1. MoO₂Br₂ (Cc): optB86b-vdW calculated density 4.24 g/cm³, E_compound − E_competing phases -30 meV/atom
2. Sc2MgZrAs4 (Cmmm): DFT (r2SCAN) calculated density 5.07 g/cm³, E_compound − E_competing phases 26 meV/atom, energy of cohesion 4.65 eV/atom, DOS at the Fermi level 0.12 per eV per atom